γ-Na$_{2}$BeF$_{4}$ (No. 62) | DFT-r2SCAN | heat of formation -3.25 eV per atom
amorphous GeAsSe (atomic ratio Ge:As:Se = 32:38:30) | r2SCAN with HSE06's shift (remark: a learned potential made the glass; this method failed a lab check: Tauc gap, between like materials) | calculated Tauc optical gap 0.944 eV
O interstitial at the NiGe(010)/Ge(001) interface, 1.55×10¹⁴/cm² | DFT-r2SCAN (remark: another sort of site lies lower; an idealized interface; this method failed its lab check) | solute segregation energy ΔE$_{seg}$ referenced to a bulk-like site in Ge -0.43 eV | impurity segregation energy (interface minus bulk NiGe) -1.63 eV | impurity energy in bulk NiGe relative to bulk germanium 1.19 eV
crystalline Zn$_{3}$Ru/a-HfSiO$_{4}$ interface, interfacial oxygen 4.5 nm⁻² | r2SCAN with HSE06 band edges (remark: a learned potential made the glass; doubtful) | E$_{F}$ − E$_{v}$ at the interface 3.719 eV
CuC$_{2}$NH$_{2}$I (No. 2) | r2SCAN+D3(BJ) | calculated VBM–CBM gap 0.91 eV
PbZn4Se5 (I-4m2) | PBE0 | calculated minimum direct band gap 2.616 eV
In2Se3 (C2/m) | r2SCAN+rVV10 | elastic stiffness constant C$_{46}$ 1.3 GPa
LuNi$_{2}$O$_{4}$ (No. 227), (311) slab, top layer 3 O, then O | DFT-r2SCAN | vacuum work function 4.72 eV
BiRuO$_{4}$ (No. 14) | DFT-HSE06 | calculated VBM–CBM gap 1.35 eV
Sr4Se3S (P2/c) | DFT-HSE06 | calculated VBM–CBM gap 3.12 eV
P-6m2 LiPd(10-11) on R3c LiTaO3(11-20) | r2SCAN+rVV10 | minimum atom–atom distance between film and substrate 1.82 Å | potential step due to the interface dipole -0.40 eV
SrGa$_{2}$O$_{4}$ (No. 5) | DFT-r2SCAN | Fröhlich electron–LO-phonon coupling constant α for the conduction band 2.53 | E$_{b}$ of the large electron polaron 118.1 meV | m$_{p}$* (large electron polaron) 0.611 mₑ | hole Fröhlich coupling constant α 5.50 | hole Fröhlich polaron binding energy E$_{pol}$ 278.3 meV | ⟨ħω_LO⟩ 45 meV
orthorhombic V$_{2}$B$_{3}$(010)/hexagonal YB$_{2}$(10$\bar{1}$1) interface | r2SCAN+rVV10 | interfacial work of separation 3.83 J m⁻² | minimum atom–atom distance between film and substrate 1.79 Å | contact potential difference Φ(film) − Φ(substrate) 0.59 eV
Ba5ZrN4F2 (Amm2) | HSE06 + SOC | a-axis electrical conductivity per relaxation time σ/τ of the undoped material at 900 K 7e-05 ×10¹⁸ per Ω m s | undoped electrical conductivity over relaxation time along the b axis at 900 K 0.00012 ×10¹⁸ per Ω m s | intrinsic c-axis conductivity per unit relaxation time (σ$_{c}$/τ) at T = 900 K 6.5e-05 ×10¹⁸ per Ω m s
WTe2 (P-6m2) | r2SCAN+rVV10 | cell volume per atom 26.6 Å³ per atom
Ba$_{2}$CuGe$_{2}$Si (No. 69) | DFT-r2SCAN | elastic stiffness constant C$_{44}$ 33.9 GPa | elastic stiffness constant C$_{55}$ 48.5 GPa | elastic stiffness constant C$_{66}$ 33.6 GPa
anti-Ruddlesden-Popper Sr4Sb2O (I4/mmm) | r2SCAN+rVV10 | elastic stiffness constant C$_{11}$ 98.3 GPa | elastic stiffness constant C$_{12}$ 22.0 GPa | elastic stiffness constant C$_{13}$ 24.6 GPa | elastic stiffness constant C$_{33}$ 83.2 GPa | elastic stiffness constant C$_{44}$ 27.3 GPa | elastic stiffness constant C$_{66}$ 36.3 GPa
La$_{2}$FeRu$_{3}$ (No. 166) | DFT-r2SCAN | ⟨q$_{Bader}$⟩(La) 1.22 e | ⟨q$_{Bader}$⟩(Fe) 0.06 e | ⟨q$_{Bader}$⟩(Ru) -0.83 e
amorphous In47Zn30Zr23 oxide | r2SCAN+rVV10 (remark: a learned potential made the glass) | ρ 6.14 g/cm³
CaZrGeO$_{5}$ (No. 2), substitutional thulium on the calcium site | r2SCAN with HSE06 band edges (remark: further charges may be stable; 4f levels left out) | trap level E$_{t}$ − E$_{v}$ (1+/1-) 4.74 eV | trap depth E$_{c}$ − E$_{t}$ (1+/1-) 0.93 eV
CoNi5Ga6 (Immm) | DFT-r2SCAN | electron occupation of the 4p subshell per gallium atom 2.4 | centre of gravity of the occupied Ga 4p states with respect to the Fermi energy -4.83 eV
PdPt3Ag2S6 (C2/m) | DFT-PBEsol | heat of formation -0.35 eV per atom
VSe$_{2}$ (No. 160) | PET-OMat-S (machine-learned potential) (remark: doubtful: it includes the strain energy of another functional's geometry) | heat of formation -0.70 eV per atom
Li$_{2}$PaCoH$_{8}$ (No. 10) | DFT-r2SCAN | absolute value of eQV_zz/h at the cobalt nucleus 49.6 MHz | maximum cobalt nuclear quadrupole resonance (NQR) frequency 10.6 MHz
Pr$_{3}$Al$_{4}$AmO$_{12}$ (No. 5) | DFT-HSE06 (remark: 4f levels left out) | calculated VBM–CBM gap 2.90 eV
amorphous Sn70Mg30 oxide | r2SCAN+rVV10 (remark: a learned potential made the glass) | Cahill-Watson-Pohl minimum thermal conductivity at T = 300 K 1.0 W/(m·K) | high-temperature amorphous limit of thermal conductivity (Cahill–Pohl) 1.2 W/(m·K) | longitudinal sound velocity 5.62 km s⁻¹ | shear sound velocity 2.93 km s⁻¹
C$_{7}$H$_{8}$ClNO$_{6}$ (No. 2) | r2SCAN+rVV10 | ⟨q$_{Bader}$⟩(C) 0.27 e | ⟨q$_{Bader}$⟩(H) 0.33 e | ⟨q$_{Bader}$⟩(O) -1.12 e | ⟨q$_{Bader}$⟩(N) -1.17 e | ⟨q$_{Bader}$⟩(Cl) 3.34 e
orthorhombic LaScO$_{3}$(100) contacted by hexagonal PtSn(10$\bar{1}$0) | r2SCAN+rVV10 with HSE06 band edges (remark: this method failed a lab check: a barrier's change between two metals on one substrate) | E$_{c}$ − E$_{F}$ at the interface 1.85 eV | E$_{F}$ − E$_{v}$ at the interface 3.98 eV
B$_{4}$P$_{2}$AsSb (No. 115) | MS0 (remark: doubtful) | conduction-band effective mass 0.32 mₑ
AgAsS (Pnma) | HSE06 + SOC | c-axis Seebeck coefficient α$_{c}$ (undoped, T = 300 K) 126 uV/K | c-axis Seebeck coefficient α$_{c}$ (undoped, T = 600 K) 219 uV/K | c-axis Seebeck coefficient α$_{c}$ (undoped, T = 900 K) 256 uV/K
CrOF (No. 31) | Boltzmann equation in r2SCAN+U (remark: without scattering by spins) | κ$_{L}$,max/κ$_{L}$,min at 300 K from the r²SCAN+U phonon BTE 1.64 | lattice thermal conductivity along the least conductive direction at 300 K (BTE, r2SCAN+U) 17.54 W/(m·K) | directionally averaged κ$_{L}$ at 300 K (BTE, r2SCAN+U) 21.37 W/(m·K) | mean phonon thermal conductivity κ$_{ph}$ at 300 K and 50 nm grain size calculated using r2SCAN with a Hubbard U correction 11.1 W/(m·K)
monoclinic Ba$_{2}$MgSi$_{2}$O$_{7}$ | DFT-r2SCAN | Si rms displacement from equilibrium along a, ⟨u_a²⟩^(1/2), at 298 K 0.073 Å | Si rms displacement from equilibrium along b, ⟨u_b²⟩^(1/2), at 298 K 0.075 Å | u$_{rms}$ of Si along c at 298 K 0.071 Å | O rms displacement from equilibrium along a, ⟨u_a²⟩^(1/2), at 298 K 0.099 Å | O rms displacement from equilibrium along b, ⟨u_b²⟩^(1/2), at 298 K 0.092 Å | u$_{rms}$ of O along c at 298 K 0.097 Å